compound, symmetry, system, method, remark, result
Sm2NiMnO6, P21/c, -, r2SCAN+U, -, elastic stiffness constant C46 0.5 GPa
rhombohedral Zn₂InGa₃O₈, R-3m, -, HSE06, -, theoretical electronic band gap 3.80 eV
NaLi2I2Br, Cmc21, -, r2SCAN+rVV10, -, "m*h,∥c 1.2 m0; mh* (∥ b) 3.8 m0"
SrAg6Zn6, C2/m, "neutral Ag interstitial, 26-atom cell, from the pure elements", HSE06, doubtful: it includes the strain energy of another functional's geometry, E_form 2.19 eV